Computed values

Ta10CoIr intermetallic [C2/m, No. 12] / DFT-LDA / total spin moment 0.33 μB per formula unit
Rb3AuSn4 [Pmmn] / HSEsol / magnetic moment 0.00 μB/formula unit
ScCo4Al intermetallic [F-43m, No. 216] / DFT (r2SCAN) / net magnetic moment 5.95 μB/formula unit
Fe3(BO3)2 [Pnnm, No. 58] / r2SCAN+U / total magnetic moment 0.00 μB per formula unit
zirconium titanium arsenide ZrTiAs [Pnma, No. 62] / DFT (r2SCAN) (remark: the magnetic order is undecided) / magnetic moment 0.00 μB/formula unit
Fe5B2P [I4/mcm] / DFT (PBEsol) / magnetic moment 7.68 μB/formula unit
(NF4)(AsF6) [P4/n, No. 85] / rev-vdW-DF2 / magnetic moment per formula unit 0.00 μB
Ti2MoZn intermetallic [Fm-3m, No. 225] / DFT (PBEsol) / total spin moment per formula unit 0.00 μB
NaB2N2 [P21, No. 4] / r2SCAN+rVV10 / net magnetic moment 0.00 μB/formula unit
titanium rhodium boride Ti3RhB4 [Pmmm, No. 47] / DFT (r2SCAN) / net magnetic moment per formula unit 0.00 μB
Tl3La2USe6 [C2/m] / r2SCAN+rVV10 / net magnetic moment 0.00 μB per formula unit
Cs2AgTaS4 [Fddd] / r2SCAN+rVV10 / magnetic moment per formula unit 0.00 μB
CuFCl [F-43m, No. 216] / PBE+U (remark: another spin order may be lower) / net magnetic moment per formula unit 1.00 μB
BaCu intermetallic [P63/mmc, No. 194] / DFT (PBE) / magnetic moment 0.00 μB per formula unit
Rh3NiGa2 intermetallic [Cmmm, No. 65] / DFT-LDA (remark: another spin order may be lower) / magnetic moment 0.71 μB per formula unit
C14 GdRu2 / AM05 / net magnetic moment 6.8 μB per formula unit